DFT results

| crystal | space group | method | result |
|---|---|---|---|
| Sr2TiZrO6 | P4/mmm | r²SCAN | unit cell volume 130.8 Å³; number of atoms in the cell 10 |
| hexagonal CaH₆LuNa | P6̄ | PBEsol | unit cell volume 94.62 Å³; number of formula units Z 1; volume per atom 10.51 Å³ |
| rhombohedral C₂Sc₂Zr | R3̄m | r²SCAN+rVV10 | unit cell volume (hexagonal axes, Z = 3) 242.1 Å³; volume per atom 16.14 Å³ |
| CsTa3O6(SeO3)2 | P-3m1 | vdW-DF-cx | cell volume 281.5 Å³; number of formula units Z 1 |